Calculated properties

formula	space group	functional	remark	result
Al2GaN2Sb	Cm, monoclinic	r²SCAN	-	unit cell volume 177.3 Å³; number of formula units Z 2; volume per atom 14.77 Å³
Mn3Co2Te6	R-3	r²SCAN	doubtful	unit cell volume (hexagonal axes) 757.4 Å³; number of atoms in the cell 33; volume per atom 22.95 Å³
PtLi3NaO4	Cm, monoclinic	r²SCAN	-	unit cell volume 203.8 Å³; number of formula units Z 2; volume per atom 11.32 Å³
IrRuInBa3O9	P63mc, hexagonal	r²SCAN	-	unit cell volume 422.4 Å³; number of formula units Z 2
TlBiS2	R-3m	r²SCAN	-	unit cell volume (hexagonal axes) 327.8 Å³; number of formula units Z 3; volume per atom 27.32 Å³
HfSc2Mg2	I4/mmm, tetragonal	r²SCAN	-	unit cell volume (10 atoms) 231.2 Å³
SnGe3SSe3	Pm, monoclinic	SevenNet-l3i5 (machine-learned potential)	-	unit cell volume (8 atoms) 199.8 Å³
SnTiTe3	Pnma, orthorhombic	r2SCAN+rVV10	-	unit cell volume (20 atoms) 606.2 Å³
Ta2BaF12	P1, triclinic	r²SCAN	-	unit cell volume 248.4 Å³; number of atoms in the cell 15; volume per atom 16.56 Å³
CoLa3O7	Cmcm, orthorhombic	r2SCAN+U	-	unit cell volume (Z = 4) 612.5 Å³
Nb2TiSrN5	C2/m, monoclinic	r²SCAN	-	unit cell volume 474.1 Å³; number of atoms in the cell 36
tantalum arsenide	I41md, tetragonal	WC	-	unit cell volume (Z = 4) 137.1 Å³; volume per atom 17.14 Å³
AgScTe2	P-421m, tetragonal	PET-OMat-S (machine-learned potential)	-	unit cell volume (Z = 2) 215.4 Å³
BiNiZr	Pmma, orthorhombic	r2SCAN+rVV10	-	unit cell volume 132.6 Å³; number of formula units Z 2; volume per atom 22.10 Å³
PtTaS4	P2/m, monoclinic	r2SCAN+D3(BJ)	-	unit cell volume (6 atoms) 119.2 Å³
sodium selenate	Cmcm, orthorhombic	AM05	-	unit cell volume (28 atoms) 407.9 Å³; volume per atom 14.57 Å³